Calculated properties

When a phosphorus-for-silicon substitution (PSi) in 4H-SiC is calculated with HSE06 (remark: shallow levels aren't counted), the lowest-energy charge state throughout the bandgap is 1 e. We ran r2SCAN on monoclinic Mo3InN5 (space group Cm, monoclinic) and found that its site magnetic moment (max.) is 0.34 μB, its saturation magnetic polarisation J_s is 0.00 T, its absolute spin polarisation at the Fermi level is 0.00 % and its FM stabilisation energy against the most favourable competing order is -6 meV per magnetic atom. When an oxygen-site vacancy (VO) in melt-quenched amorphous Zr33.33O66.67 (site-to-site average) is calculated with HSE06 (remark: this method failed its lab check; a learned potential made the glass), the defect U_eff, charge state +1 is 0.08 eV and the defect U_eff, charge state 0 is 0.36 eV. When melt-quenched amorphous Hf0.67Y0.19Zr0.14O0.818N0.725 is calculated with r2SCAN (remark: a learned potential made the glass), the static dielectric constant ε_0 is 24.405. When Ta4S9Br8 (space group I4mm) is calculated with r2SCAN+rVV10, the m_h* (ab plane) is 3.2 m_0. When Mn3Fe2Pt (space group P3m1) is calculated with r2SCAN (remark: not the ground state), the elastic constant C13 is 37.33 GPa, the elastic constant C33 is 262.7 GPa, the elastic constant C44 is 37.88 GPa, the largest single-site spin moment (m_max) is 3.901 μB, the VRH Poisson's ratio is 0.326 and the longitudinal wave velocity of the polycrystalline aggregate is 4.187 km/s. When monoclinic Zn6Pt2Ir (space group C2/m, monoclinic) is calculated with r2SCAN, the lightness in the CIE L*a*b* color space is 81, the CIELAB a* is 0.00, the CIE b* is 6 and the CIELAB chroma C* is 6. When triclinic C14H5AsO5S2W (space group P-1, triclinic) is calculated with r2SCAN+rVV10, the minimum H–C interatomic distance is 1.08 Å, the minimum C–O interatomic distance is 1.15 Å, the shortest C–C distance is 1.35 Å, the minimum C–S interatomic distance is 1.72 Å, the minimum C–As interatomic distance is 1.84 Å and the minimum W–C interatomic distance is 1.98 Å. We ran r2SCAN on K3ClF6 (space group P21/c) and found that its VB1–VB2 splitting is 0.00 eV. When hexagonal Fe3Si (space group P63/mmc, hexagonal) is calculated with r2SCAN + SOC, the magnetocrystalline anisotropy constant is -0.81 MJ/m³, the magneto-crystalline anisotropy energy E_MCA is -0.077 meV per magnetic atom and the spin magnetisation is 1.80 T. When Fe3Si (D0_3 (AlFe3 type), Fm-3m) is measured, the magnetic anisotropy constant is 0.0108 MJ/m³ (0 K). When Fe3Si (Fm-3m) is measured, the saturation magnetisation is 1.24 T. When orthorhombic Ru3TaSc2Si3 (space group Amm2, orthorhombic) is calculated with PET-MAD-S 1.6 (machine-learned potential), the bulk modulus K is 172 GPa. We ran TPSSh on cubic BiIrTi (space group F-43m, cubic) and found that its computed band-gap energy is 1.3 eV. We ran r2SCAN+rVV10 on Pm-3m FeNi3(111)/R-3m GeSb2Te4(0001) and found that its shortest distance across the interface is 2.57 Å. When tetragonal SnGaAg (space group P4/nmm, tetragonal) is calculated with r2SCAN, the number of 4d electrons per silver atom in filled states is 9.7, the barycentre of the filled part of the Ag 4d band referenced to the Fermi energy is -5.48 eV, the number of 4s electrons per gallium atom in filled states is 1.3, the barycentre of the filled part of the Ga 4s band referenced to the Fermi energy is -5.89 eV, the number of 4p electrons per gallium atom in filled states is 2.0 and the barycentre of the filled part of the Ga 4p band referenced to the Fermi energy is -4.02 eV. We ran r2SCAN on cubic Ni3Lu (space group Pm-3m, cubic) and found that its modulus of rigidity is 74 GPa and its E-modulus is 190 GPa. When B2 GaCo ([001], [110] shear strain component = +2.25%) is calculated with r2SCAN, the mean NN distance is 2.437 Å, the shortest bond length from Co to its first coordination sphere is 2.437 Å and the longest Co–neighbour distance in the first coordination sphere is 2.489 Å. We ran MS-PBEl on rhombohedral GaCoV3Se8 (space group R3m, rhombohedral) and found that its largest single-site spin moment (m_max) is 1.460 μB. We ran r2SCAN+rVV10 on HfSiTe (space group P4/nmm) and found that its computed monolayer band gap is 0.00 eV. When rhombohedral ZnCdTeSe (space group R3m, rhombohedral) is calculated with r2SCAN+rVV10, the bulk modulus K is 53 GPa. When trigonal Bi2Mg2Sr (space group P-3m1, trigonal) is calculated with r2SCAN, the cell volume per atom is 32 Å³ per atom. When orthorhombic RhAsS (space group Pmn21, orthorhombic) is calculated with HSE06, the computed band-gap energy is 0.8 eV. Experiment gives RhAsS (phase not stated) a band gap of 1.2 eV. When monoclinic SnPt2Mg8 (space group C2/m, monoclinic) is calculated with r2SCAN, the interband ε_2 at 3 eV is 9.2 and the interband ε_2 at 5 eV is 3.8. When PtAg (space group P-6m2) is calculated with r2SCAN, the bulk modulus K is 181 GPa. We ran r2SCAN+U on monoclinic V5CuO12 (space group C2, monoclinic) and found that its energy above the hull (EAH) is 23 meV atom⁻¹ and its density ρ is 3.56 g/cm^3. We ran MACE-MPA-0 (machine-learned potential) on B2 AlIr (space group Pm-3m, cubic) and found that its cell volume per atom is 14 Å³ per atom. We ran HSE06 on the beryllium-vacancy pair (BeGa–VGa) in beta-Ga2O3 (space group C2/m, monoclinic) (remark: Be_Ga–v_Ga(0) can rearrange into a lower defect; Be_Ga–v_Ga can rearrange into a lower defect; v_Ga can rearrange into a lower defect) and found that its binding energy (isolated defects minus complex) for neutral pair from neutral constituents is 0.72 eV. We ran r2SCAN+rVV10 on orthorhombic CuCeBaTeSe2 (space group Cmcm, orthorhombic) and found that its energy above the hull (EAH) is 21 meV atom⁻¹, its atomization energy per atom is 4.79 eV/atom, its density ρ is 5.81 g/cm^3 and its heat of formation with spin-orbit effects included is -1.688 eV/atom. When rhombohedral Sn4Pt2Pd (space group R-3m, rhombohedral) is calculated with r2SCAN, the elastic modulus c11 is 163 GPa, the elastic modulus c12 is 107 GPa, the elastic modulus c13 is 78.8 GPa, the elastic modulus c33 is 208 GPa, the elastic modulus c44 is 42.7 GPa and the elastic modulus c14 is -1.4 GPa. When the (110) surface of LaYAgZn (space group F-43m) (10.3 Å film) is calculated with PBEsol, the surface energy per unit area is 1.0 J/m^2. When monoclinic IrTa2Se6 (space group C2/m, monoclinic) is calculated with r2SCAN+rVV10, the Fermi-level DOS projected onto Ir 5d orbitals (per eV per Ir atom) is 0.12, the Fermi-level DOS projected onto Ta 5d orbitals (per eV per Ta atom) is 0.44 and the Fermi-level DOS projected onto Se 4p orbitals (per eV per Se atom) is 0.079. When orthorhombic TaGaO4 (space group Cmmm, orthorhombic) is calculated with optB88-vdW, the lowest Γ-point phonon frequency excluding acoustic modes (imaginary reported as negative) is 93.30 1/cm. We ran r2SCAN on cubic Zn2Si (space group Fm-3m, cubic) and found that its mean density of states in a window of roughly ±0.2 eV centred on E_F is 0.192 states/eV per atom and its average electron speed at the Fermi level is 10.16 10⁵ m/s.